Computed values

According to r2SCAN, B20 CoSi (No. 198) has a volume of 10.5 Å³ per atom.

At the r2SCAN+rVV10 level, CuNi$_{4}$Se$_{5}$ (copper nickel selenide) (No. 63) shows a volume of 15.9 Å³ per atom.

According to optB86b-vdW, HgAu2Se2 (C2/m) has a magnetic moment of 0.00 μB per atom.

According to r2SCAN, Mg$_{2}$Hf$_{3}$Ta$_{2}$N$_{8}$H$_{2}$ (No. 166) has a computed least direct gap of 1.50 eV.

At the r2SCAN level, Y$_{2}$Mg$_{3}$Ni$_{2}$ intermetallic (No. 65) shows a colour CIELAB (L*) of 84, a colour CIELAB (a*) of -1, a colour CIELAB (b*) of 3 and a colour CIELAB (C*) of 3.

At the r2SCAN level, Ni6InTe2 (I4mm) shows a states at the Fermi level per eV per atom of its element (Ni 3d) of 0.59, a states at the Fermi level per eV per atom of its element (In 5s) of 0.040, a states at the Fermi level per eV per atom of its element (In 5p) of 0.11, a states at the Fermi level per eV per atom of its element (Te 5s) of 0.018 and a states at the Fermi level per eV per atom of its element (Te 5p) of 0.38.

At the r2SCAN+rVV10 level, C$_{9}$H$_{8}$BrNO$_{2}$ (No. 2) shows a nearest neighbours (C–H) of 1.08 Å, a nearest neighbours (O–N) of 1.23 Å, a nearest neighbours (C–C) of 1.35 Å and a nearest neighbours (C–Br) of 1.89 Å.

According to phonons alone in r2SCAN, at 300 K, Ni$_{3}$In$_{2}$Sn intermetallic (No. 191) has a mean free path of electrons at 300 K in r2SCAN of 14.2 nm.